Calculations on BaLa$_2$Ga$_6$ [P6/mmm, hexagonal] with DFT-r2SCAN yield a ⟨V$_{Bader}$⟩(Ba) of 26.7 Å^3, a ⟨V$_{Bader}$⟩(La) of 25.5 Å^3 and a ⟨V$_{Bader}$⟩(Ga) of 25.1 Å^3.
Calculations on LaCoB$_5$O$_{10}$ [P2$_1$/c, monoclinic] with r2SCAN+U yield a shear modulus G of 77.5 GPa, an elastic modulus of 200 GPa, a lateral contraction ratio ν of 0.29, a mass density of 4.29 g/cm³, a bulk modulus B of 157 GPa and an elastic anisotropy index Aᵁ of 0.63.